First-principles data

Na$_{5}$CoO$_{2}$S [No. 123] by r²SCAN → cell volume V 165.6 Å³, number of atoms in the cell 9, volume per atom 18.40 Å³
LaRh2PtB [P4/mmm] by r²SCAN → cell volume (Z = 1) 79.35 Å³, volume per atom 15.87 Å³
MgCuO2 [R-3m] by GGA-PBEsol → volume of the unit cell (hexagonal axes) 112.1 Å³, number of formula units Z 3
RbIr2Sb2 [I4/mmm] by r²SCAN → volume of the conventional unit cell 265.7 Å³, number of formula units Z 2